First-principles data

When Al$_3$Cu$_2$ [P$\bar{3}$m1] (absolute temperature 300 K) is calculated with r2SCAN, the third-order anharmonic force in classically sampled thermal configurations as a percent of the harmonic force is 19, the percent 4-phonon contribution to τ⁻¹ of heat-carrying phonons is 8 and the Wigner coherence term as a percentage of total κ$_L$ is 3.
When Cs$_2$NaP$_2$Sc [Ibam] (absolute temperature 600 K) is calculated with r²SCAN+rVV10, the third-order anharmonic force in classically sampled thermal configurations as a percent of the harmonic force is 30, the percent 4-phonon contribution to τ⁻¹ of heat-carrying phonons is 20 and the Wigner coherence term as a percentage of total κ$_L$ is 16.